Computed values

Cs5AuI4 (I4/mmm, no. 139)
functional: r2SCAN+D3(BJ)
volume of the unit cell (20 atoms): 1112 Å³

BaMgAg2Al (C2, no. 5)
functional: r²SCAN
volume of the unit cell: 753.4 Å³
number of atoms in the cell: 30

C18H26CuN4O4 (P-1, no. 2)
functional: r2SCAN+rVV10
volume of the unit cell: 455.8 Å³
number of atoms in the cell: 53

LiAgMoO4 (Imma, no. 74)
functional: r²SCAN
volume of the unit cell: 358.1 Å³
number of atoms in the cell: 28
volume per atom: 12.79 Å³

Co2AlSi2 (C2/m, no. 12)
functional: r²SCAN
volume of the unit cell (10 atoms): 120.2 Å³

BaHgBiH (P4/nmm, no. 129)
functional: HSE
volume of the unit cell (Z = 2): 208.9 Å³
volume per atom: 26.11 Å³

HfAuIn (P-62m, no. 189)
functional: r²SCAN
volume of the unit cell: 181.9 Å³
number of atoms in the cell: 9
volume per atom: 20.21 Å³

L12 AuNi3
functional: r²SCAN
volume of the unit cell (Z = 1): 49.20 Å³